Calculated properties

r2SCAN+rVV10 with HSE06 band edges predicts that Fdd2 Y3Ge5(001) on Pm-3m BaZrO3(100) (remark: this method failed a lab check: a barrier's change between two metals on one substrate) has an n-type Schottky barrier height of 1.31 eV and a p-type Schottky barrier height of 3.37 eV.